antimonene monolayer supported on thallium (0001) by r2SCAN+rVV10 => unrelaxed work of adhesion 0.498 J/m2, interlayer distance 3.06 Å, WF of the contact 3.61 eV
rhombohedral ScTi₂Mn₉ [R3̄m] by r2SCAN with spin–orbit coupling => spin-only saturation magnetization μ₀M_s 0.43 T